| Formula | Symmetry | Case | Theory | δ(Sn) relative to CaSnO3 or SnO2 [mm/s] | Nuclear quadrupole splitting of Sn [mm/s] | Electric field gradient (EFG) V_zz at tin nuclei [×10²¹ V/m²] | Sn quadrupolar asymmetry parameter η_Q |
|---|---|---|---|---|---|---|---|
| K2CaSn2S4 | C2/m | tin-119 Mössbauer spectra | r2SCAN+rVV10 | 2.81 | 1.49 | -17.8 | 0.22 |